According to r2SCAN, hexagonal Zr₄PN₃ (space group P6₃/mmc) has a width of hyperbolic range of 0.00 eV and a mean interband ε2 from 800 to 2500 nm of 59.
According to r2SCAN, monoclinic Ag₂Sr₂Ba (space group P2₁/m) has a width of hyperbolic range of 0.00 eV and a mean interband ε2 from 800 to 2500 nm of 28.